First-principles data

- ThSc2Co (space group Pnma): r²SCAN+rVV10 unit cell volume (Z = 4) 356.0 Å³
- orthorhombic iron nickel carbide Fe3Ni3C (space group Pbcm): PBEsol unit-cell volume (28 atoms) 280.0 Å³
- HgIn (space group R-3m): r²SCAN+rVV10 volume of the unit cell (hexagonal axes, 6 atoms) 149.1 Å³
- cubic ScRuNiIn intermetallic (space group F-43m): r2SCAN unit cell volume (16 atoms) 251.9 Å³
- Fe4CaSb12 skutterudite: rVV10 unit cell volume (Z = 2) 805.5 Å³
- hexagonal cesium beryllium phosphide CsBeP (space group P-6m2): MS2 unit cell volume (Z = 1) 72.13 Å³
- K3P (space group P63/mmc): SevenNet-0 (machine-learned potential) conventional cell volume 285.4 Å³, number of atoms in the cell 8
- trigonal Sc3SBr7 (space group P3m1): r²SCAN+rVV10 volume of the unit cell 309.3 Å³, number of atoms in the cell 11
- orthorhombic Zr3AsO (space group Cmcm): r2SCAN conventional cell volume (Z = 4) 333.0 Å³
- ThCr2Si2-type Pd2SrSb2: r2SCAN cell volume V (Z = 2) 238.1 Å³, volume per atom 23.81 Å³
- monoclinic C11H10N2O2 (space group P21): r²SCAN+rVV10 volume of the conventional unit cell 452.5 Å³, number of formula units Z 2
- rhombohedral Ga2InB2P5 (space group R3m): r2SCAN unit cell volume (hexagonal axes) 531.2 Å³, number of atoms in the cell 30